First-principles data

Calculations on BiCu(PO4)2 in P21/m with DFT-r2SCAN yield a second-order elastic constant C11 of 50.3 GPa, a second-order elastic constant C12 of 30.0 GPa, a second-order elastic constant C13 of -8.1 GPa, a second-order elastic constant C22 of 145 GPa, a second-order elastic constant C23 of 26.1 GPa and a second-order elastic constant C33 of 53.5 GPa. With DFT-r2SCAN, we obtain for Rh₂BaSi₂(001) in #14 (terminated by a half layer of Ba over Rh, Si, Rh, Si, Si, Rh, Si, Rh, 2 Ba and Rh) an average surface stress (f_xx + f_yy)/2 (positive in tension) of 0.7 N/m. Calculations on Si₅CGe₄ in #119 (at a pressure of 12 GPa) with DFT (LDA) (remark: without LO-TO splitting) yield a highest phonon wavenumber at q = 0 (without LO–TO splitting) of 599 1/cm. With r2SCAN+U, we obtain for Pu₂AcCs₂O₇ in #139 a mean atoms-in-molecules (AIM) basin volume for Cs of 34.8 Å3, a mean atoms-in-molecules (AIM) basin volume for Ac of 21.7 Å3, a mean atoms-in-molecules (AIM) basin volume for Pu of 15.6 Å3 and a mean atoms-in-molecules (AIM) basin volume for O of 15.1 Å3. With DFT-r2SCAN, we obtain for potassium cyanamide (K₂CN₂) in #12 a per-atom electron population of the occupied K(3p) states of 6.0, a normalized first moment of the occupied K 3p projected density of states about the VBM of -13.15 eV, a per-atom electron population of the occupied C(2p) states of 2.0, a normalized first moment of the occupied C 2p projected density of states about the VBM of -4.30 eV, a per-atom electron population of the occupied N(2p) states of 4.1 and a normalized first moment of the occupied N 2p projected density of states about the VBM of -2.39 eV. With DFT (LDA), we obtain for GaCd₂LiTe₄ in #82 a heat of formation of -0.4 eV atom⁻¹. Calculations on Li₂TeF₆ in #163 with WC (remark: doubtful: it includes the strain energy of another functional's geometry) yield an energy difference ΔE with respect to the P3̄1m arrangement having 67% dissimilar-atom pairs of 47.83 meV/atom. With DFT-PBEsol, we obtain for Ti₂WTaC₄ in #25 a bulk modulus K of 274 GPa. Calculations on MoSc₂Ge₂ in #127 with DFT-r2SCAN yield a mean Bader charge on scandium atoms of 1.53 e, a mean Bader charge on molybdenum atoms of -0.30 e and a mean Bader charge on germanium atoms of -1.38 e. Calculations on CoMg₂₃Y₆ in #225 with DFT-r2SCAN yield a V_zz at the Y nucleus of -0.71 ×10²¹ V/m², an EFG asymmetry parameter η at the Y site of 0.00 and a V_zz at the Co nucleus of 0.00 ×10²¹ V/m². Calculations on Sn₃Pd₂RhLa₃ in #189 with DFT-r2SCAN yield a G-modulus of 42.3 GPa, a modulus of elasticity in tension of 110 GPa, a transverse contraction ratio of 0.30, a D_calc of 8.48 g/cm^3, a K of 92.0 GPa and an elastic anisotropy (universal index) of 0.09. Calculations on V₄NbTa in #216 with DFT-PBEsol yield a polycrystalline shear modulus in the Voigt-Reuss-Hill approximation of 32.43 GPa, a polycrystalline Young's modulus (Hill) of 92.43 GPa, a C11 of 253.2 GPa, a C12 of 182.1 GPa, a C44 of 30.50 GPa and a free-carrier plasma energy averaged over all directions of 3.379 eV. With DFT-r2SCAN, we obtain for Au₉Pd₂Sr₃ in #71 a V_zz at the Pd nucleus of -2.79 ×10²¹ V/m², an abs(C_Q) for Pd of 44.5 MHz and a highest ν_NQR(Pd) of 13.3 MHz. With DFT-r2SCAN, we obtain for YbFr₂F₄ in #139 a ρλ product along the least favorable axis of 150 ×10⁻¹⁶ Ω m². Calculations on Zn on Cu's site in AgCu3O2 in R-3m with DFT-HSE06 yield a (1+/0) donor level above the valence band of 1.34 eV, a (1+/0) donor level below the conduction band of 0.61 eV, a (0/1-) acceptor level above the valence band of 1.95 eV and a (0/1-) acceptor level below the conduction band of 0.00 eV. With DFT-HSE06, we obtain for CrAcO₄ in #141 a max abs(m) in Cr atomic spheres of 0.77 μB. Calculations on Ba₂CoP₂O₈ in #14 with r2SCAN+U yield a per-atom electron population of the occupied Ba(5p) states of 5.9, a normalized first moment of the occupied Ba 5p projected density of states about the VBM of -10.83 eV, a per-atom electron population of the occupied Co(3d) states of 7.2, a normalized first moment of the occupied Co 3d projected density of states about the VBM of -2.25 eV, a per-atom electron population of the occupied P(3p) states of 1.1 and a normalized first moment of the occupied P 3p projected density of states about the VBM of -5.23 eV. Calculations on Ru₅Cr in #38 with DFT-r2SCAN yield a second-order elastic constant C44 of 166 GPa, a second-order elastic constant C55 of 160 GPa and a second-order elastic constant C66 of 171 GPa. Calculations on HgNa₂GeSe₄ in #82 with the RPA on formation and cohesion (on r2SCAN's orbitals) yield a RPA energy of formation ΔE_f of -0.72 eV atom⁻¹ and a RPA atomization energy per atom of 2.69 eV atom⁻¹. Calculations on MoYN₂ in #2 with DFT-r2SCAN yield a lightest principal electron mass of 0.70 mₑ, a maximum directional electron effective mass of 1.37 mₑ, an energy of the next band above the CBM at the same k-point, relative to the CBM of 0.44 eV, a minimum interband spacing to the next-higher band over near-edge electron states of 0.33 eV, a splitting between the spin-up and spin-down conduction band minima of 0.00 eV and a smallest principal effective mass of holes of 0.53 mₑ. With r2SCAN+rVV10, we obtain for BiCaF₆ in #12 an energy per unit area required to peel a layer from the bulk of 18.4 meV/Å², an energy of exfoliation of 70 meV/atom and an ionisation energy I of the free-standing layer of 7.81 eV. Calculations on Si vacancy in Mg2Si2AsP3 in C2 with r2SCAN with HSE06 band edges (remark: further charges may be stable) yield an emission bandwidth at 300 K for electron capture by a center of charge +1 of 0.44 eV. With DFT-r2SCAN, we obtain for Au₂CuBa₂ in #12 a bare Drude plasma energy of 2.87 eV, a smallest principal Drude plasma energy ħω_p of 2.51 eV, a lowest plasmon energy ħω_pl of 7.65 eV, a −ε′/ε″ (633 nm) of 0.45, a total solar absorptance of an opaque surface of 46 % and a VLT (10 nm film) of 43 %. With DFT-r2SCAN, we obtain for Cu₂TiZr₂Hf in #99 a per-atom electron population of the occupied Cu(3d) states of 9.7 and an E_F-referenced center of mass of the occupied Cu 3d partial DOS of -3.56 eV.